compound & symmetry & method & result \\
\hline
kappa-Hf$_{9}$SW$_{4}$ & - & DFT-r2SCAN & hull distance 14 meV per atom; cohesive energy E$_{c}$ 6.88 eV/atom; density of states at the Fermi energy 0.74 per eV per atom; γ$_{band}$ 24.5 mJ/(mol K²); ρ 14.13 g cm⁻³; formation energy E$_{f}$ calculated with spin–orbit coupling (SOC) -0.305 eV/atom \\
Au$_{2}$I$_{8}$U & P$\bar{1}$ & r2SCAN+rVV10 & hull distance 39 meV per atom; cohesive energy E$_{c}$ 2.76 eV/atom; density of states at the Fermi energy 0.09 per eV per atom; γ$_{band}$ 2.4 mJ/(mol K²); ρ 6.44 g cm⁻³; formation energy E$_{f}$ calculated with spin–orbit coupling (SOC) -0.470 eV/atom \\
CTe$_{5}$Zr$_{4}$ & C2/m & r2SCAN+rVV10 & hull distance 75 meV per atom; cohesive energy E$_{c}$ 5.41 eV/atom; density of states at the Fermi energy 0.53 per eV per atom; γ$_{band}$ 12.4 mJ/(mol K²); ρ 6.78 g cm⁻³; formation energy E$_{f}$ calculated with spin–orbit coupling (SOC) -0.991 eV/atom \\
AuIn$_{2}$Ti$_{3}$ & P4/mmm & DFT-r2SCAN & hull distance 23 meV per atom; cohesive energy E$_{c}$ 4.04 eV/atom; density of states at the Fermi energy 0.45 per eV per atom; γ$_{band}$ 6.30 mJ/(mol K²); ρ 8.51 g cm⁻³ \\
Ca4Ag2ZnIn & R-3m & DFT-r2SCAN & hull distance 43 meV per atom; cohesive energy E$_{c}$ 2.58 eV/atom; density of states at the Fermi energy 0.49 per eV per atom; γ$_{band}$ 9.20 mJ/(mol K²); ρ 4.49 g cm⁻³ \\
Cu$_{4}$Si$_{4}$Y$_{3}$ & Immm & DFT-r2SCAN & hull distance 0.0 meV per atom; cohesive energy E$_{c}$ 4.93 eV/atom; density of states at the Fermi energy 0.42 per eV per atom; γ$_{band}$ 10.9 mJ/(mol K²); ρ 5.54 g cm⁻³ \\
SrMgGa3 & Cmcm & DFT-r2SCAN & hull distance 56 meV per atom; cohesive energy E$_{c}$ 2.81 eV/atom; density of states at the Fermi energy 0.35 per eV per atom; γ$_{band}$ 4.10 mJ/(mol K²); ρ 4.56 g cm⁻³ \\
V6RhGe & Pm-3 & DFT-r2SCAN & hull distance 27 meV per atom; cohesive energy E$_{c}$ 5.02 eV/atom; density of states at the Fermi energy 1.10 per eV per atom; γ$_{band}$ 20.80 mJ/(mol K²); ρ 7.49 g cm⁻³ \\
AuLaSi$_{3}$Y & Fmmm & DFT-r2SCAN & hull distance 23 meV per atom; cohesive energy E$_{c}$ 5.10 eV/atom; density of states at the Fermi energy 0.34 per eV per atom; γ$_{band}$ 4.80 mJ/(mol K²); ρ 6.64 g cm⁻³; formation energy E$_{f}$ calculated with spin–orbit coupling (SOC) -0.870 eV/atom \\
Au$_{2}$CaZn & R$\bar{3}$m & DFT-r2SCAN & hull distance 50 meV per atom; cohesive energy E$_{c}$ 3.19 eV/atom; density of states at the Fermi energy 0.38 per eV per atom; γ$_{band}$ 3.64 mJ/(mol K²); ρ 9.78 g cm⁻³; formation energy E$_{f}$ calculated with spin–orbit coupling (SOC) -0.595 eV/atom \\
MnNp$_{2}$Rb$_{3}$Te$_{6}$ & C2/m & r2SCAN+rVV10 & hull distance 59 meV per atom; cohesive energy E$_{c}$ 3.75 eV/atom; density of states at the Fermi energy 0.23 per eV per atom; γ$_{band}$ 6.4 mJ/(mol K²); ρ 5.86 g cm⁻³; formation energy E$_{f}$ calculated with spin–orbit coupling (SOC) -1.159 eV/atom \\
orthorhombic InAu2BaS4 & I222, no. 23 & r2SCAN+rVV10 & hull distance 57 meV per atom; cohesive energy E$_{c}$ 3.98 eV/atom; density of states at the Fermi energy 0.32 per eV per atom; γ$_{band}$ 6.00 mJ/(mol K²); ρ 6.67 g cm⁻³; formation energy E$_{f}$ calculated with spin–orbit coupling (SOC) -0.878 eV/atom \\
Co$_{4}$NbRu & F$\bar{4}$3m & DFT-r2SCAN & hull distance 13 meV per atom; cohesive energy E$_{c}$ 5.36 eV/atom; density of states at the Fermi energy 0.71 per eV per atom; γ$_{band}$ 10.08 mJ/(mol K²); ρ 9.65 g cm⁻³ \\
ScZnZr$_{2}$ & P4mm & DFT-r2SCAN & hull distance 44 meV per atom; cohesive energy E$_{c}$ 4.38 eV/atom; density of states at the Fermi energy 0.90 per eV per atom; γ$_{band}$ 8.52 mJ/(mol K²); ρ 5.73 g cm⁻³ \\
NiSe$_{3}$Ta & Ama2 & r2SCAN+rVV10 & hull distance 102 meV per atom; cohesive energy E$_{c}$ 4.91 eV/atom; density of states at the Fermi energy 0.49 per eV per atom; γ$_{band}$ 5.80 mJ/(mol K²); ρ 7.04 g cm⁻³; formation energy E$_{f}$ calculated with spin–orbit coupling (SOC) -0.637 eV/atom \\
N$_{3}$Np$_{2}$ & Ia$\bar{3}$ & DFT-r2SCAN & hull distance 0.0 meV per atom; cohesive energy E$_{c}$ 6.17 eV/atom; density of states at the Fermi energy 0.31 per eV per atom; γ$_{band}$ 3.60 mJ/(mol K²); ρ 11.2 g cm⁻³; formation energy E$_{f}$ calculated with spin–orbit coupling (SOC) -1.590 eV/atom \\
Al$_{3}$Ga$_{2}$Ta$_{2}$Zn & P$\bar{4}$m2 & DFT-r2SCAN & hull distance 58 meV per atom; cohesive energy E$_{c}$ 4.49 eV/atom; density of states at the Fermi energy 0.23 per eV per atom; γ$_{band}$ 4.32 mJ/(mol K²); ρ 8.71 g cm⁻³; formation energy E$_{f}$ calculated with spin–orbit coupling (SOC) -0.254 eV/atom \\
Ga$_{3}$Mg$_{4}$Pd & Pmm2 & DFT-r2SCAN & hull distance 30 meV per atom; cohesive energy E$_{c}$ 2.74 eV/atom; density of states at the Fermi energy 0.30 per eV per atom; γ$_{band}$ 5.60 mJ/(mol K²); ρ 4.71 g cm⁻³ \\
Sc3Ag2Zn & P4/mmm & DFT-r2SCAN & hull distance 0.0 meV per atom; cohesive energy E$_{c}$ 3.53 eV/atom; density of states at the Fermi energy 0.69 per eV per atom; γ$_{band}$ 9.84 mJ/(mol K²); ρ 5.93 g cm⁻³ \\
As$_{4}$Eu$_{3}$Ge$_{2}$ & P2$_{1}$/c & r2SCAN+rVV10 & hull distance 0.0 meV per atom; cohesive energy E$_{c}$ 4.05 eV/atom; density of states at the Fermi energy 0.40 per eV per atom; γ$_{band}$ 8.46 mJ/(mol K²); ρ 6.57 g cm⁻³ \\
Cu$_{2}$FeZn$_{8}$ & C2/m & DFT-r2SCAN & hull distance 38 meV per atom; cohesive energy E$_{c}$ 2.24 eV/atom; density of states at the Fermi energy 0.25 per eV per atom; γ$_{band}$ 6.4 mJ/(mol K²); ρ 8.15 g cm⁻³ \\
Ga$_{5}$Ir$_{2}$Y & Immm & DFT-r2SCAN & hull distance 130 meV per atom; cohesive energy E$_{c}$ 4.65 eV/atom; density of states at the Fermi energy 0.38 per eV per atom; γ$_{band}$ 7.20 mJ/(mol K²); ρ 9.72 g cm⁻³; formation energy E$_{f}$ calculated with spin–orbit coupling (SOC) -0.574 eV/atom \\
AuIn$_{2}$PtSr & P4/nmm & DFT-r2SCAN & hull distance 21 meV per atom; cohesive energy E$_{c}$ 3.86 eV/atom; density of states at the Fermi energy 0.46 per eV per atom; γ$_{band}$ 5.40 mJ/(mol K²); ρ 9.70 g cm⁻³; formation energy E$_{f}$ calculated with spin–orbit coupling (SOC) -0.708 eV/atom \\
Y2MnCo & Amm2 & DFT-r2SCAN & hull distance 113 meV per atom; cohesive energy E$_{c}$ 4.05 eV/atom; density of states at the Fermi energy 0.64 per eV per atom; γ$_{band}$ 6.00 mJ/(mol K²); ρ 5.48 g cm⁻³ \\
Cu$_{2}$Sc$_{7}$Te$_{2}$ & Imm2 & DFT-r2SCAN & hull distance 18 meV per atom; cohesive energy E$_{c}$ 4.28 eV/atom; density of states at the Fermi energy 0.76 per eV per atom; γ$_{band}$ 19.7 mJ/(mol K²); ρ 4.76 g cm⁻³; formation energy E$_{f}$ calculated with spin–orbit coupling (SOC) -0.590 eV/atom \\
AgCu$_{2}$MgSc$_{4}$ & R$\bar{3}$m & DFT-r2SCAN & hull distance 59 meV per atom; cohesive energy E$_{c}$ 3.72 eV/atom; density of states at the Fermi energy 0.81 per eV per atom; γ$_{band}$ 15.28 mJ/(mol K²); ρ 4.77 g cm⁻³ \\
Ag$_{3}$AuMg$_{4}$ & R$\bar{3}$m & DFT-r2SCAN & hull distance 1 meV per atom; cohesive energy E$_{c}$ 2.68 eV/atom; density of states at the Fermi energy 0.28 per eV per atom; γ$_{band}$ 5.28 mJ/(mol K²); ρ 7.19 g cm⁻³; formation energy E$_{f}$ calculated with spin–orbit coupling (SOC) -0.326 eV/atom \\
VZn2 & I4/mmm & DFT-r2SCAN & hull distance 0.0 meV per atom; cohesive energy E$_{c}$ 2.66 eV/atom; density of states at the Fermi energy 0.31 per eV per atom; γ$_{band}$ 2.19 mJ/(mol K²); ρ 7.28 g cm⁻³ \\
AsPd$_{6}$Sb$_{2}$ & P$\bar{6}$2m & DFT-r2SCAN & hull distance 46 meV per atom; cohesive energy E$_{c}$ 4.00 eV/atom; density of states at the Fermi energy 0.63 per eV per atom; γ$_{band}$ 13.23 mJ/(mol K²); ρ 10.58 g cm⁻³; formation energy E$_{f}$ calculated with spin–orbit coupling (SOC) -0.378 eV/atom \\
GeMo$_{2}$V & P4$_{2}$/mmc & DFT-r2SCAN & hull distance 25 meV per atom; cohesive energy E$_{c}$ 5.22 eV/atom; density of states at the Fermi energy 0.49 per eV per atom; γ$_{band}$ 4.60 mJ/(mol K²); ρ 9.04 g cm⁻³ \\
AsNb$_{3}$Te$_{3}$ & P6$_{3}$/m & DFT-r2SCAN & hull distance 0.0 meV per atom; cohesive energy E$_{c}$ 4.78 eV/atom; density of states at the Fermi energy 0.35 per eV per atom; γ$_{band}$ 5.81 mJ/(mol K²); ρ 7.16 g cm⁻³; formation energy E$_{f}$ calculated with spin–orbit coupling (SOC) -0.632 eV/atom \\
AgCl$_{6}$Pt & C2/c & r2SCAN+rVV10 & hull distance 0.0 meV per atom; cohesive energy E$_{c}$ 2.79 eV/atom; density of states at the Fermi energy 0.22 per eV per atom; γ$_{band}$ 4.08 mJ/(mol K²); ρ 4.47 g cm⁻³; formation energy E$_{f}$ calculated with spin–orbit coupling (SOC) -0.651 eV/atom \\